| crystal | symmetry | theory | remark | result |
|---|---|---|---|---|
| tetragonal CsHgBr2Cl | P4/mbm, no. 127 | r2SCAN+rVV10 | - | unit cell volume (Z = 2) 333.6 Å³ |
| rhombohedral Ca4As2ClI | R-3m, no. 166 | mBEEF | - | unit cell volume (hexagonal axes, 24 atoms) 714.5 Å³ |
| ScRhPdAl | F-43m | r2SCAN meta-GGA | - | unit cell volume 245.9 Å³; number of formula units Z 4 |
| hexagonal Ti4ZnGeC2 | P-6m2, no. 187 | vdW-DF2 | - | unit cell volume (8 atoms) 116.5 Å³ |
| A15 Nb3Sn | - | MACE-MPA-0 (machine-learned potential) | - | unit cell volume 152.1 Å³; number of atoms in the cell 8; volume per atom 19.02 Å³ |
| GaSb | - | DFT-LDA | - | unit cell volume 220.8 Å³; number of atoms in the cell 8 |
| rhombohedral Sb4Te3 | R-3m, no. 166 | r2SCAN+rVV10 | - | unit cell volume (hexagonal axes) 676.0 Å³; number of atoms in the cell 21 |
| tetragonal Sc4ZrAg5 | P4/mmm, no. 123 | HSE12s | - | unit cell volume (Z = 1) 203.7 Å³ |
| Ta2Se | P4/nmm | r2SCAN+D3(BJ) | - | unit cell volume 112.2 Å³; number of atoms in the cell 6; volume per atom 18.70 Å³ |
| cubic Cu6SnWSe8 | F-43m, no. 216 | PET-OMAD-S (machine-learned potential) | - | unit cell volume 1398 Å³; number of atoms in the cell 64 |
| tetragonal MnBe3 | I4/mmm, no. 139 | r2SCAN meta-GGA | - | unit cell volume (24 atoms) 201.6 Å³ |
| monoclinic GeHf3O8 | P2/m, no. 10 | DFT (PBEsol) | - | unit cell volume 141.5 Å³; number of formula units Z 1 |
| orthorhombic VMo2NiSi2 | Pmma, no. 51 | SevenNet-0 (machine-learned potential) | - | unit cell volume 162.6 Å³; number of atoms in the cell 12; volume per atom 13.55 Å³ |
| rhombohedral Cu3Rh3S8 | R-3m, no. 166 | r2SCAN meta-GGA | - | unit cell volume (hexagonal axes, 42 atoms) 704.8 Å³; volume per atom 16.78 Å³ |
| BaSr2Ca3 | P4/mmm | DFT (PBEsol) | - | unit cell volume 281.5 Å³; number of formula units Z 1 |
| MnFeCo3 | Cm | r2SCAN meta-GGA | - | unit cell volume (10 atoms) 116.1 Å³; volume per atom 11.61 Å³ |
| triclinic C2H5N11O2 | P-1, no. 2 | rVV10 | - | unit cell volume (Z = 2) 411.6 Å³ |
| cubic MgZrAuAg | F-43m, no. 216 | PET-OMAD-S (machine-learned potential) | - | unit cell volume (Z = 4) 293.1 Å³ |
| triclinic Pt7Ge(SO4)8 | P-1, no. 2 | HSEsol | - | unit cell volume (Z = 1) 712.3 Å³; volume per atom 14.84 Å³ |
| orthorhombic Sr4Zn3Si | Pmm2, no. 25 | r2SCAN meta-GGA | - | unit cell volume (Z = 1) 245.1 Å³ |
| orthorhombic Sn3GeO8 | Immm, no. 71 | PBEsol+D3(BJ) | - | unit cell volume (24 atoms) 280.6 Å³ |
| Se | P3121 | PET-MAD-S 1.6+D3(BJ) (machine-learned potential) | doubtful: it relaxed to a cell whose proportions differ from the given one's by over 8% | unit cell volume (3 atoms) 82.77 Å³ |
| orthorhombic CuAlTeS | Pnma, no. 62 | DFT (PBE) | - | unit cell volume (Z = 4) 418.2 Å³ |
| tetragonal Sr2GaTaO6 | I4/m, no. 87 | r2SCAN meta-GGA | - | unit cell volume 245.2 Å³; number of atoms in the cell 20; volume per atom 12.26 Å³ |
| ZnIn2P2Cl2 | R3m | DFT-LDA | - | unit cell volume (hexagonal axes, 42 atoms) 1035 Å³ |
| rhombohedral FrCrSe2 | R-3m, no. 166 | r2SCAN meta-GGA | - | unit cell volume (hexagonal axes) 327.0 Å³; number of formula units Z 3 |
| brannerite-type ZnV2O6 | - | r2SCAN meta-GGA | - | unit cell volume (Z = 2) 200.3 Å³ |
| rhombohedral Y2Ga2AlN5 | R-3m, no. 166 | DFT (PBEsol) | - | unit cell volume (hexagonal axes) 334.0 Å³; number of atoms in the cell 30 |
| orthorhombic Y3Rh2Si3 | Cmcm, no. 63 | r2SCAN meta-GGA | - | unit cell volume 611.8 Å³; number of atoms in the cell 32 |
| rhombohedral BaPdZnGa | R3m, no. 160 | r2SCAN meta-GGA | - | unit cell volume (hexagonal axes, 12 atoms) 295.2 Å³ |
| La2RuAlO6 | P4/mmm | MACE-MPA-0 (machine-learned potential) | - | unit cell volume 118.9 Å³; number of atoms in the cell 10 |
| orthorhombic SrHfPtAu2 | Cmcm, no. 63 | r2SCAN meta-GGA | - | unit cell volume 443.2 Å³; number of atoms in the cell 20 |